Within HSE, orthorhombic AuHg2BSe2S2 in Pmn2_1 is found to have a mean atomic volume of 23 Å³ per atom.
LaSH in P-6m2 was studied in r²SCAN, where its electron effective mass equals 0.42 mₑ.